{"compound": "Mn6GdCe2Si6", "space_group": "Fmmm, no. 69", "method": "SevenNet-0 (machine-learned potential)", "cell volume V (60 atoms) [Å³]": 963.9}
{"compound": "CdHSI", "space_group": "Pmn2_1, no. 31", "method": "vdW-DF3-opt2", "cell volume V [Å³]": 187.8, "number of atoms in the cell": 8}
{"compound": "Ga4AuTe7", "space_group": "Pmn2_1, no. 31", "method": "r2SCAN+rVV10", "cell volume V [Å³]": 803.8, "number of formula units Z": 2}
{"compound": "AgIn2Au6", "space_group": "C2/m, no. 12", "method": "PET-MAD-S 1.6 (machine-learned potential)", "cell volume V (Z = 2) [Å³]": 339.0, "volume per atom [Å³]": 18.83}
{"compound": "Os3Ti2Ge", "space_group": "P-3m1, no. 164", "method": "DFT (r2SCAN)", "cell volume V (6 atoms) [Å³]": 85.56, "volume per atom [Å³]": 14.26}
{"compound": "Ta2Ca3O8", "space_group": "C2/m, no. 12", "method": "PET-OMat-S+D3(BJ) (machine-learned potential)", "cell volume V (Z = 2) [Å³]": 381.5, "volume per atom [Å³]": 14.67}
{"compound": "Ni2MgLuB8", "space_group": "Amm2, no. 38", "method": "DFT (r2SCAN)", "cell volume V (Z = 2) [Å³]": 214.6}
{"compound": "Ti6C4Sb3", "space_group": "P-6m2, no. 187", "method": "DFT (r2SCAN)", "cell volume V (Z = 1) [Å³]": 198.2}
{"compound": "Zn3La2Ba", "space_group": "P4/mmm, no. 123", "method": "DFT-PBEsol", "cell volume V (Z = 1) [Å³]": 162.5}
{"compound": "epsilon1-Cu3Ge", "space_group": "Pmmn, no. 59", "method": "SevenNet-0 (machine-learned potential)", "cell volume V [Å³]": 102.4, "number of formula units Z": 2}
{"compound": "RhBa4AsCl2", "space_group": "P2/m, no. 10", "method": "WC", "cell volume V [Å³]": 263.8, "number of formula units Z": 1}
{"compound": "NiSrN", "space_group": "P4_2/mmc, no. 131", "method": "DFT (r2SCAN)", "cell volume V [Å³]": 99.24, "number of atoms in the cell": 6}
{"compound": "HgCdSeTe", "space_group": "Pmm2, no. 25", "method": "PBEsol+D3(BJ)", "cell volume V (4 atoms) [Å³]": 121.0, "volume per atom [Å³]": 30.26}
{"compound": "PaPt3", "space_group": "P63/mmc", "method": "DFT (r2SCAN)", "cell volume V [Å³]": 143.8, "number of formula units Z": 2}
{"compound": "NaBa3AgTe3", "space_group": "Pm-3m", "method": "DFT (r2SCAN)", "cell volume V [Å³]": 331.3, "number of atoms in the cell": 8, "volume per atom [Å³]": 41.41}
{"compound": "TlWOIBr3", "space_group": "Cm, no. 8", "method": "rVV10", "cell volume V [Å³]": 389.5, "number of formula units Z": 2}